Calculated properties

tetragonal Fe<sub>3</sub>Co<sub>4</sub>(107) slab (I4/mmm)
functional: DFT (r2SCAN)
electron work function: 4.90 eV

SrNi4Zn8 (I4/mmm)
functional: DFT (r2SCAN)
remark: metallic, and in good metals electrons carry most of the heat
bulk/shear modulus ratio: 2.88
longitudinal sound velocity: 4.55 km s⁻¹
sound velocity v<sub>T</sub> (shear mode): 2.22 km s⁻¹
Debye-averaged speed of sound: 2.49 km s⁻¹
Θ<sub>D</sub>: 306 K
glass limit of κ<sub>lat</sub>: 0.85 W/mK

Bi3SbTe6 (P21/m), holes
functional: r2SCAN with spin–orbit coupling
remark: The undoped crystal's own electrons and holes change the coefficient by 10 μV/K or more up to 10¹⁹ per cm³ at 600 K and up to 10²⁰ at 900 K, and the second set's often at heavier doping and lower temperature too. Those values, of which some even have their sign reversed, hang on the gap, and on giving electrons and holes the same relaxation time. r2SCAN usually makes a gap too narrow. HSE06 gives these bands a gap of 0.48 eV
thermopower at 300 K for a doping level of 1e+18 cm⁻³: 527 μV K⁻¹
thermopower at 300 K for a doping level of 1e+19 cm⁻³: 332 μV K⁻¹
thermopower at 300 K for a doping level of 1e+20 cm⁻³: 149 μV K⁻¹

rhombohedral KRbInCuCl<sub>6</sub> (R-3m), (2+2) SL
functional: MACE-MPA-0 (machine-learned potential)
E<sub>form</sub>: -1.43 eV atom⁻¹

monoclinic Ca<sub>2</sub>AgZnN (P2<sub>1</sub>/m)
functional: DFT (r2SCAN)
44 component of the elastic stiffness tensor in Voigt notation: 35.4 GPa
55 component of the elastic stiffness tensor in Voigt notation: 28.3 GPa
66 component of the elastic stiffness tensor in Voigt notation: 21.9 GPa
15 component of the elastic stiffness tensor in Voigt notation: 3.3 GPa
25 component of the elastic stiffness tensor in Voigt notation: -11.1 GPa
35 component of the elastic stiffness tensor in Voigt notation: 19.2 GPa

Cs6OSe2 (P-3m1), at 1.5 GPa
functional: DFT (LDA)
V/N: 32.2 Å³/atom

rhombohedral Tm(HCO<sub>2</sub>)<sub>3</sub> (R3m), holes
functional: r2SCAN with spin–orbit coupling
thermopower at 600 K for a doping level of 1e+18 cm⁻³: 832 μV K⁻¹
thermopower at 600 K for a doping level of 1e+19 cm⁻³: 634 μV K⁻¹
thermopower at 600 K for a doping level of 1e+20 cm⁻³: 435 μV K⁻¹
thermopower at 600 K for a doping level of 1e+21 cm⁻³: 235 μV K⁻¹

orthorhombic SrCuIn<sub>2</sub> (Cmcm)
functional: DFT (r2SCAN)
small-sphere absorption in water over the 400–700 nm range: 16 μm²/μm³
small-sphere absorption in water over the 700–1350 nm range: 6.5 μm²/μm³